[r2SCAN+U] Ca2CoVO5 [Ima2]: unit-cell volume (Z = 4) = 439.2 Å³
[DFT (PBEsol)] NbNi2 intermetallic [Immm]: unit-cell volume = 75.67 Å³, number of atoms in the cell = 6, volume per atom = 12.61 Å³
[DFT (r2SCAN)] Ti2CrAl5 intermetallic [P4/mmm]: unit-cell volume = 122.7 Å³, number of atoms in the cell = 8
[r2SCAN+rVV10] silver mercury indium telluride (AgHg2InTe4) [I-42m]: unit-cell volume = 545.3 Å³, number of formula units Z = 2, volume per atom = 34.08 Å³
[DFT (PBEsol)] titanium tungsten aluminum carbide (TiWAlC) [P-6m2]: unit-cell volume (8 atoms) = 105.5 Å³, volume per atom = 13.19 Å³
[DFT (r2SCAN)] Ca3PBr3 [Pm-3m]: unit-cell volume = 202.5 Å³, number of atoms in the cell = 7
[DFT (r2SCAN)] Cd3InCr8AsSe3S12 [P1]: unit-cell volume (Z = 1) = 564.8 Å³
[PBE+U] Sr2CoAl3O8 [P21]: unit-cell volume (28 atoms) = 405.4 Å³
[DFT-LDA] CuW intermetallic [P4/mmm]: unit-cell volume (2 atoms) = 26.41 Å³, volume per atom = 13.20 Å³
[DFT (r2SCAN)] Hf2Mo2C3N [Pmmm]: unit-cell volume (Z = 1) = 90.81 Å³
[DFT (PBEsol)] B1 SrTe: unit-cell volume (Z = 4) = 289.4 Å³
[DFT (PBEsol)] BAl3C3 [P63/mmc]: unit-cell volume = 139.1 Å³, number of formula units Z = 2